- argyrodite Li<sub>6</sub>O(PO<sub>4</sub>)Br: r²SCAN vibrational entropy (50 K) 14 J/(mol K), vibrational entropy (100 K) 56 J/(mol K), vibrational entropy (200 K) 146 J/(mol K), vibrational entropy (298 K) 228 J/(mol K), vibrational entropy (600 K) 412 J/(mol K), vibrational entropy (1000 K) 567 J/(mol K)
- orthorhombic CsFeS<sub>2</sub> (cesium iron sulfide) [Immm, no. 71]: r²SCAN+rVV10 vibrational entropy (50 K) 28.4 J/(mol K), vibrational entropy (100 K) 62.8 J/(mol K), vibrational entropy (200 K) 113.6 J/(mol K), vibrational entropy (298 K) 148.4 J/(mol K), vibrational entropy (600 K) 215.2 J/(mol K), vibrational entropy (1000 K) 265.2 J/(mol K)
- Cu<sub>2</sub>O(SeO<sub>3</sub>)-II: r²SCAN vibrational entropy (50 K) 11.9 J/(mol K), vibrational entropy (100 K) 40.6 J/(mol K), vibrational entropy (200 K) 98.7 J/(mol K), vibrational entropy (298 K) 147.0 J/(mol K), vibrational entropy (600 K) 252.0 J/(mol K), vibrational entropy (1000 K) 337.4 J/(mol K)
- ZnC4N2S4O8F12 [P21/c]: r²SCAN+rVV10 vibrational entropy (50 K) 87 J/(mol K), vibrational entropy (100 K) 211 J/(mol K), vibrational entropy (200 K) 422 J/(mol K), vibrational entropy (298 K) 592 J/(mol K), vibrational entropy (600 K) 989 J/(mol K), vibrational entropy (1000 K) 1339 J/(mol K)
- rhombohedral Sc<sub>2</sub>GaVO<sub>6</sub> (scandium gallium vanadium oxide) [R3, no. 146]: r²SCAN+U vibrational entropy (50 K) 5 J/(mol K), vibrational entropy (100 K) 29 J/(mol K), vibrational entropy (200 K) 101 J/(mol K), vibrational entropy (298 K) 168 J/(mol K), vibrational entropy (600 K) 318 J/(mol K), vibrational entropy (1000 K) 440 J/(mol K)
- cubic Rh<sub>3</sub>VS<sub>4</sub> (rhodium vanadium sulfide) [P-43m, no. 215]: r²SCAN vibrational entropy (50 K) 35.2 J/(mol K), vibrational entropy (100 K) 81.6 J/(mol K), vibrational entropy (200 K) 166.4 J/(mol K), vibrational entropy (298 K) 232.0 J/(mol K), vibrational entropy (600 K) 361.6 J/(mol K), vibrational entropy (1000 K) 461.6 J/(mol K)
- NaGaSi2O6 [C2/c]: r²SCAN vibrational entropy (50 K) 5 J/(mol K), vibrational entropy (100 K) 28 J/(mol K), vibrational entropy (200 K) 91 J/(mol K), vibrational entropy (298 K) 149 J/(mol K), vibrational entropy (600 K) 285 J/(mol K), vibrational entropy (1000 K) 402 J/(mol K)
- tetragonal SrMnSbF [P4/nmm, no. 129]: r²SCAN vibrational entropy (50 K) 16.8 J/(mol K), vibrational entropy (100 K) 50.8 J/(mol K), vibrational entropy (200 K) 105.6 J/(mol K), vibrational entropy (298 K) 142.4 J/(mol K), vibrational entropy (600 K) 210.0 J/(mol K), vibrational entropy (1000 K) 260.8 J/(mol K)
- monoclinic ZnMnF<sub>4</sub> (zinc manganese fluoride) [P2<sub>1</sub>/c, no. 14]: r²SCAN+U vibrational entropy (50 K) 10.8 J/(mol K), vibrational entropy (100 K) 42.0 J/(mol K), vibrational entropy (200 K) 105.0 J/(mol K), vibrational entropy (298 K) 154.2 J/(mol K), vibrational entropy (600 K) 251.4 J/(mol K), vibrational entropy (1000 K) 325.8 J/(mol K)
- Li2Mn(SO4)2 [P21/c]: r²SCAN+U vibrational entropy (50 K) 16 J/(mol K), vibrational entropy (100 K) 58 J/(mol K), vibrational entropy (200 K) 146 J/(mol K), vibrational entropy (298 K) 221 J/(mol K), vibrational entropy (600 K) 395 J/(mol K), vibrational entropy (1000 K) 545 J/(mol K)
- tetragonal Nb<sub>3</sub>Te<sub>2</sub> (niobium telluride) [I4/mmm, no. 139]: r²SCAN+rVV10 vibrational entropy (50 K) 18.0 J/(mol K), vibrational entropy (100 K) 61.5 J/(mol K), vibrational entropy (200 K) 131.5 J/(mol K), vibrational entropy (298 K) 178.0 J/(mol K), vibrational entropy (600 K) 263.0 J/(mol K), vibrational entropy (1000 K) 326.0 J/(mol K)
- hexagonal BaAs (barium arsenide) [P-62m, no. 189]: r²SCAN+rVV10 vibrational entropy (50 K) 15.4 J/(mol K), vibrational entropy (100 K) 39.0 J/(mol K), vibrational entropy (200 K) 70.0 J/(mol K), vibrational entropy (298 K) 89.0 J/(mol K), vibrational entropy (600 K) 123.4 J/(mol K), vibrational entropy (1000 K) 148.8 J/(mol K)
- In3AsSe3 [Pmn21]: r²SCAN+rVV10 vibrational entropy (50 K) 55.3 J/(mol K), vibrational entropy (100 K) 123.2 J/(mol K), vibrational entropy (200 K) 222.6 J/(mol K), vibrational entropy (298 K) 287.7 J/(mol K), vibrational entropy (600 K) 407.4 J/(mol K), vibrational entropy (1000 K) 495.6 J/(mol K)
- tetragonal CaZnSbF [P4/nmm, no. 129]: r²SCAN vibrational entropy (50 K) 18.4 J/(mol K), vibrational entropy (100 K) 52.4 J/(mol K), vibrational entropy (200 K) 107.2 J/(mol K), vibrational entropy (298 K) 143.6 J/(mol K), vibrational entropy (600 K) 211.6 J/(mol K), vibrational entropy (1000 K) 262.0 J/(mol K)
- orthorhombic CaMnOSe [Cmc2<sub>1</sub>, no. 36]: r²SCAN vibrational entropy (50 K) 11.6 J/(mol K), vibrational entropy (100 K) 38.0 J/(mol K), vibrational entropy (200 K) 84.4 J/(mol K), vibrational entropy (298 K) 118.0 J/(mol K), vibrational entropy (600 K) 183.2 J/(mol K), vibrational entropy (1000 K) 233.2 J/(mol K)
- MgPa4O10 [I4/m]: r²SCAN vibrational entropy (50 K) 26 J/(mol K), vibrational entropy (100 K) 92 J/(mol K), vibrational entropy (200 K) 230 J/(mol K), vibrational entropy (298 K) 345 J/(mol K), vibrational entropy (600 K) 580 J/(mol K), vibrational entropy (1000 K) 766 J/(mol K)